Calculated properties

Compound & Symmetry & System & Theory & Result \\
\hline
stannite CdCu$_2$GeTe$_4$ & - & neutral Cd-site vacancy, Cd-rich & r2SCAN+rVV10 & formation energy of the unrelaxed defect 1.67 eV; Δμ$_{tot}$ 0.0 Bohr magnetons \\
SnZnLi$_2$ & Fm-3m & - & r2SCAN meta-GGA & real part ε$_1$ of the complex permittivity for 633 nm light -17; dielectric loss factor ε″ at 633 nm wavelength 55 \\
Sr3Pd7Ga2 & R-3m & - & r2SCAN meta-GGA & V/N 19.5 Å³ per atom \\
CsBi(CO3)2 & C2/c & - & r2SCAN meta-GGA & calculated minimum direct band gap 4.78 eV; bandgap calculated with spin–orbit coupling (SOC) 3.86 eV \\
MoW$_2$Se$_2$S$_4$ & P3m1 & - & r2SCAN+rVV10 & average electron effective mass 0.66 mₑ \\
CaScO$_4$B & Pnma & - & r2SCAN meta-GGA & Ca root mean square displacement (1D RMSD) at 298 K 0.078 Å; Sc root mean square displacement (1D RMSD) at 298 K 0.077 Å; B root mean square displacement (1D RMSD) at 298 K 0.076 Å; O root mean square displacement (1D RMSD) at 298 K 0.091 Å \\
Be$_2$Mn & P6$_3$/mmc & (10-11) face, MnBe-terminated, with Be beneath and, on the other side, Mn-terminated, with 2 Be beneath & r2SCAN meta-GGA & average surface formation energy 2.78 J m⁻²; mean tensile surface stress τ (in-plane average) 0.4 N/m \\
C$_8$H$_4$O$_4$Sn & C2 & (10-1) face, O-terminated, with HO beneath, from the bulk band edges & HSE06 hybrid DFT & surface ionization potential (IP) 6.86 eV \\